Computed values

MnSiF$_6$ (manganese hexafluorosilicate) (space group P312, trigonal) / r²SCANh / cell volume: 89.52 Å³ / number of formula units Z: 1
MgSnCu3Ag (space group R3m) / r²SCAN+SOC / cell volume (hexagonal axes, 18 atoms): 279.6 Å³